First-principles data

compound; space group; case; theory; remark; result
ceria (CeO2); Fm-3m; native Ce interstitial (Ce_i); r2SCAN with HSE06 band edges; further charges may be stable; "zero phonon line (hole capture at charge +3) 2.30 eV; relaxation energy (hole capture at charge +3) 0.36 eV; emission peak if radiative (hole capture at charge +3) 1.94 eV; emission width at 300 K (hole capture at charge +3) 0.32 eV"
ordered BaSe0.25S0.75; Cmmm; native S interstitial (S_i); r2SCAN+rVV10 with HSE06 band edges; -; "zero phonon line (electron capture at charge +1) 2.23 eV; relaxation energy (electron capture at charge +1) 0.58 eV; emission peak if radiative (electron capture at charge +1) 1.65 eV; emission width at 300 K (electron capture at charge +1) 0.42 eV"
LiVO2(TeO3); P212121; Te on Li's site; r2SCAN with HSE06 band edges; -; "zero phonon line (hole capture at charge +2) 2.15 eV; relaxation energy (hole capture at charge +2) 0.85 eV; mean phonon energy (hole capture at charge +2) 79 meV; lower bound on the Huang Rhys factor (hole capture at charge +2) 10.7; classical barrier to nonradiative capture (hole capture at charge +2) 0.50 eV; emission peak if radiative (hole capture at charge +2) 1.30 eV"
sinoite (N2OSi2); -; Cr interstitial (Cr_i); r2SCAN with HSE06 band edges; -; "zero phonon line (electron capture at charge +2) 4.47 eV; relaxation energy (electron capture at charge +2) 1.47 eV; mean phonon energy (electron capture at charge +2) 61 meV; lower bound on the Huang Rhys factor (electron capture at charge +2) 24.2; classical barrier to nonradiative capture (electron capture at charge +2) 1.53 eV; emission peak if radiative (electron capture at charge +2) 3.00 eV"